LaSc2Co [P4/mmm] / DFT (r2SCAN) / plasma frequency 4.25 eV / rms Fermi velocity 4.34 ×10⁵ m/s / resistivity times mean free path 12.5 ×10⁻¹⁶ Ω m² / lowest plasma frequency 2.37 eV / highest plasma frequency 4.93 eV / resistivity times mean free path along best axis 9.56 ×10⁻¹⁶ Ω m²